Task: estimate the r²SCAN result for monoclinic rubidium tantalate.
Answer: unit cell volume 666.4 Å³ and number of atoms in the cell 40

Task: estimate the r²SCAN+rVV10 result for hexagonal zinc telluride (P6₃mc).
Answer: unit cell volume (Z = 2) 112.9 Å³

Q: What does r²SCAN+U give for UCsCl₅ (C2/c)?
A: The unit cell volume is 980.0 Å³ and the number of atoms in the cell is 28.

Task: estimate the r²SCAN result for Pb3Zn2S2Te3 (Imm2).
Answer: unit cell volume (Z = 2) 679.1 Å³

Q: What does HSE06 give for SnZn₂AuCa (I4mm)?
A: The unit cell volume is 218.5 Å³ and the number of formula units Z is 2.

Task: estimate the r²SCAN result for vacancy-ordered double perovskite rubidium hexachlorotellurate(IV).
Answer: unit cell volume 1087 Å³ and number of formula units Z 4

Q: What does r²SCAN give for AlLiSi₂N₄ (Pbca)?
A: The unit cell volume is 625.9 Å³, the number of atoms in the cell is 64 and the volume per atom is 9.780 Å³.

Q: What does vdW-DF-cx give for MgSc₂ (Cmcm)?
A: The unit cell volume (Z = 4) is 278.9 Å³.

Q: What does r²SCAN+U give for CoYCsO₄ (R3̄)?
A: The unit cell volume (hexagonal axes, Z = 6) is 830.3 Å³.

Task: estimate the N12 result for Ga₃CoY₂ (Cm).
Answer: unit cell volume 221.1 Å³ and number of atoms in the cell 12

Q: What does r²SCAN give for Ga₂Ni₂Mg (P4/mbm)?
A: The unit cell volume is 134.6 Å³ and the number of formula units Z is 2.

Task: estimate the r²SCAN result for CsTi27Mo6C30O6 (P-31m).
Answer: unit cell volume (70 atoms) 775.6 Å³

Task: estimate the r²SCAN+D3(BJ) result for Al₃La₂Ge (Pmm2).
Answer: unit cell volume (Z = 1) 145.5 Å³

Q: What does r²SCAN give for ZrMnGa (Imma)?
A: The unit cell volume (Z = 4) is 204.6 Å³.

Task: estimate the PET-OMat-S (machine-learned potential) result for omega-phase niobium metal.
Answer: unit cell volume 56.13 Å³ and number of atoms in the cell 3

Task: estimate the r²SCAN result for ScMgB₄ (Immm).
Answer: unit cell volume 118.2 Å³ and number of formula units Z 2